DFT results

- C7H7NO3 (P-1): r2SCAN+rVV10 CBM effective mass 3.90 mₑ